{"formula": "AgHg2GaS4", "sg": "I-42m", "case": "temperature: 300", "xc": "hybrid DFT (HSE06)", "lattice part of the thermal conductivity parallel to c at 300 K (Boltzmann transport theory, HSE06 hybrid DFT) [W/(m K)]": 0.71}
{"formula": "ordered Hg0.25Zn0.75O", "sg": "Pmn2_1", "case": "temperature: 300", "xc": "hybrid DFT (HSE06)", "lattice part of the thermal conductivity parallel to c at 300 K (Boltzmann transport theory, HSE06 hybrid DFT) [W/(m K)]": 7.17}
{"formula": "K2Ba3Ta2W2O15", "sg": "P-3m1", "case": "temperature: 300", "xc": "hybrid DFT (HSE06)", "lattice part of the thermal conductivity parallel to c at 300 K (Boltzmann transport theory, HSE06 hybrid DFT) [W/(m K)]": 0.74}
{"formula": "chalcopyrite ZnGeAs2", "sg": "I-42d", "case": "temperature: 300", "xc": "hybrid DFT (HSE06)", "lattice part of the thermal conductivity parallel to c at 300 K (Boltzmann transport theory, HSE06 hybrid DFT) [W/(m K)]": 19.93, "experimental value": "thermal conductivity = 10.5 W/(m K) (298 K)"}